We ran r²SCAN on orthorhombic PaNp₂S₆ [Immm] and found that its mean Bader charge (Pa) is 2.37 e, its mean Bader charge (Np) is 2.02 e and its mean Bader charge (S) is -1.07 e.
We ran r²SCAN on rhombohedral ordered Hf₀.₅Zr₀.₅C [R3̄m] and found that its mean Bader charge (Hf) is 2.06 e, its mean Bader charge (Zr) is 2.01 e and its mean Bader charge (C) is -2.03 e.
We ran r2SCAN+rVV10 on triclinic C₁₅H₁₄BrNO₃ [P1̄] and found that its mean Bader charge (C) is 0.26 e, its mean Bader charge (H) is 0.06 e, its mean Bader charge (O) is -1.16 e, its mean Bader charge (N) is -1.29 e and its mean Bader charge (Br) is -0.07 e.
When GeSbS [Pnna] is calculated with r2SCAN+rVV10, the mean Bader charge (Ge) is 0.64 e, the mean Bader charge (Sb) is 0.12 e and the mean Bader charge (S) is -0.76 e.
When LaIn2 [P6/mmm] is calculated with r²SCAN, the mean Bader charge (La) is 1.26 e and the mean Bader charge (In) is -0.63 e.
We ran r²SCAN on tetragonal Zr₄RhBi₂ [I4/mcm] and found that its mean Bader charge (Zr) is 1.16 e, its mean Bader charge (Rh) is -2.02 e and its mean Bader charge (Bi) is -1.32 e.
We ran r²SCAN on orthorhombic W₃Al [Cmmm] and found that its mean Bader charge (W) is -0.41 e and its mean Bader charge (Al) is 1.23 e.
When orthorhombic Sr₃Ni₄P₄ [Immm] is calculated with r²SCAN, the mean Bader charge (Sr) is 1.36 e, the mean Bader charge (Ni) is -0.09 e and the mean Bader charge (P) is -0.92 e.
We ran r²SCAN on orthorhombic Y₂BiRuO₈ [Cmmm] and found that its mean Bader charge (Y) is 2.26 e, its mean Bader charge (Bi) is 2.45 e, its mean Bader charge (Ru) is 2.16 e and its mean Bader charge (O) is -1.14 e.
We ran r2SCAN+U on BaZnMnF7 [P21/c] and found that its mean Bader charge (Ba) is 1.77 e, its mean Bader charge (Zn) is 1.52 e, its mean Bader charge (Mn) is 2.04 e and its mean Bader charge (F) is -0.76 e.
We ran r2SCAN+rVV10 on orthorhombic Y₆BiAs₄ [Cmcm] and found that its mean Bader charge (Y) is 1.62 e, its mean Bader charge (Bi) is -1.87 e and its mean Bader charge (As) is -1.96 e.
We ran r²SCAN on rhombohedral Sc₂S₃ [R3̄c] and found that its mean Bader charge (Sc) is 1.90 e and its mean Bader charge (S) is -1.26 e.
We ran r2SCAN+rVV10 on rhombohedral Ti₃NbS₈ [R3̄m] and found that its mean Bader charge (Ti) is 1.83 e, its mean Bader charge (Nb) is 1.97 e and its mean Bader charge (S) is -0.93 e.
We ran r²SCAN on tetragonal Ti₂MoGe₂ [P4/mbm] and found that its mean Bader charge (Ti) is 1.31 e, its mean Bader charge (Mo) is -0.17 e and its mean Bader charge (Ge) is -1.23 e.
We ran r²SCAN on tetragonal YTiSi [P4/nmm] and found that its mean Bader charge (Y) is 1.52 e, its mean Bader charge (Ti) is 0.85 e and its mean Bader charge (Si) is -2.37 e.
We ran r²SCAN on rhombohedral Mg₄Ni₃Rh [R3̄m] and found that its mean Bader charge (Mg) is 1.57 e, its mean Bader charge (Ni) is -1.41 e and its mean Bader charge (Rh) is -2.04 e.